- NiRuGa2 [Fm-3m]: PBE density 9.39 g/cm³, energy above competing phases 39 meV/atom, cohesive energy 4.50 eV/atom, states at Fermi level 0.48 per eV per atom
- Hg3SiO5 [P-1]: r2SCAN+rVV10 density 8.42 g/cm³, cohesive energy 3.58 eV/atom
- LuBO3 [P6322]: r2SCAN density 6.83 g/cm³, energy above competing phases 34 meV/atom, cohesive energy 7.11 eV/atom; vs experimental value: LuBO3 (phase not stated): density 6.9 g/cm³
- Ca5Sn3 [I4/mcm], spin-paired calculation: r2SCAN density 3.76 g/cm³, cohesive energy 3.25 eV/atom, states at Fermi level 0.986 per eV per atom
- TaOsGe [Pnma]: r2SCAN density 15.85 g/cm³, cohesive energy 6.89 eV/atom, states at Fermi level 0.58 per eV per atom
- Ce2CrN3 [Immm]: PBE density 7.60 g/cm³, energy above competing phases -68 meV/atom, cohesive energy 6.04 eV/atom, states at Fermi level 0.43 per eV per atom
- RbBiMo2O8 [Pccm]: r2SCAN+rVV10 density 5.48 g/cm³, cohesive energy 5.26 eV/atom
- Cr2PuO7 [Cmc21]: r2SCAN density 6.53 g/cm³, cohesive energy 5.34 eV/atom